Q: What does HSE give for an In2Zn2Mg2Sr(11-20) slab (No. 166) (film thickness 4.6 Å) (remark: doubtful: it includes the strain energy of another functional's geometry)?
A: The surface formation energy is 0.66 J/m2.

Q: What does r²SCAN give for a K3Ta3O12B2(10-11) slab (No. 189)?
A: The surface formation energy is 1.19 J/m2.

Task: estimate the GGA-PBEsol result for a Sn4Pd6Sr(11-21) slab (No. 187).
Answer: surface formation energy 1.11 J/m2

Task: estimate the optB88-vdW result for an IrSrBN(100) slab (No. 129) (film thickness 16.9 Å) (remark: doubtful: it includes the strain energy of another functional's geometry).
Answer: surface formation energy 1.83 J/m2